DFT results

formula	space group	system	functional	result
berthierite (FeSb2S4)	Pnma	(001) surface, ending in S over S and Fe	r2SCAN	magnetization integrated within the sphere around each topmost Fe atom 3.30 Bohr magnetons
film of KH(100) on Si(100)	-	-	r2SCAN+rVV10 with HSE06 band edges	barrier height for holes going from KH to Si -3.61 eV; barrier height for electrons going from Si to KH -0.222 eV
PdSe2 (palladium diselenide)	P2_1/c, No. 14	-	r2SCAN+rVV10	ΔHf -0.31 eV atom⁻¹
Co5Si	Cmmm, No. 65	-	r2SCAN	C11 280 GPa; C12 170 GPa; C13 168 GPa; C22 384 GPa; C23 78.7 GPa; C33 394 GPa
CsSrInBr6	P312, No. 149	-	r2SCAN+rVV10	me* 0.82 m_0
Hf5Al	Cmmm, No. 65	-	r2SCAN	5d orbital population per Hf atom (occupied states) 3.1; DOS-weighted average of E − EF over occupied Hf 5d states -1.68 eV; 3p orbital population per Al atom (occupied states) 2.5; DOS-weighted average of E − EF over occupied Al 3p states -2.55 eV
(101)-oriented MnAl2Te4 surface	I-42m, No. 121	Te-terminated, with Al beneath, from the bulk band edges	HSE06	valence band maximum below the vacuum level 6.08 eV
Mg3Hf2NbN6	C2/m, No. 12	-	r2SCAN	C44 134 GPa; C55 175 GPa; C66 169 GPa; C15 -3.1 GPa; C25 14.3 GPa; C35 38.8 GPa